crystal	space group	case	functional	electronic heat capacity coefficient γ [mJ/(mol K²)]
VSe₂	P6₃/mmc	keeping the VS₂ lattice	PBEsol+DMFT	13.191
NbAsS	Immm	-1.5% uniaxial deformation along [001]	PBEsol+DMFT	6.147
Sr₂CuO₃	Immm	ε_biax = +2% in the (010) plane	PBEsol+DMFT	3.090
(001) TiCu₄ surface	Pnma	12.8 Å thick	PBEsol+DMFT	10.330
Ta5Ru3	Cmmm	-	PBEsol+DMFT	11.080
TiHfNiAu	P4mm	-	PBEsol+DMFT	6.784
SnTaMoS₆	P3m1	pressure: 4.5 GPa	PBEsol+DMFT	7.245
CaNi₂Al₂	Fmmm	-	PBEsol+DMFT	7.235
CoRh₂Te₄	-	(001) film, film thickness ~12 Å, plane indexed on the ordered lattice, S replacing the outermost Te atoms	PBEsol+DMFT	12.649
TmNiGe	P6₃/mmc	-	PBEsol+DMFT	5.604
WMoAl₂N₄	P3m1	-	PBEsol+DMFT	3.552
NiPtSe₂	Pnnm	keeping the NiPdSe₂ lattice	PBEsol+DMFT	6.632